Computed values

1. RhIn6 in P4/mmm, neutral In-on-Rh antisite, 28-atom cell: r2SCAN meta-GGA density of states within about 0.4 eV of the Fermi level 0.456 states/eV per atom
2. MoSiP3O11 in R-3c, at 300 K: r²SCAN+U cubic forces at classical thermal displacements percent of harmonic 13, four phonon percent of heat carrying phonons scattering 19, tunnelling percent of conductivity 13
3. Y2Rh3PtSi4 in P-4m2: r2SCAN meta-GGA reflectance (450 nm) 42 %, reflectance (550 nm) 48 %, reflectance (633 nm) 53 %, reflectance (650 nm) 54 %
4. VSi2 on Si(111), with segregated Ge: r²SCAN with HSE06 band edges (remark: this method failed its lab check) electron barrier 0.53 eV, hole barrier 0.59 eV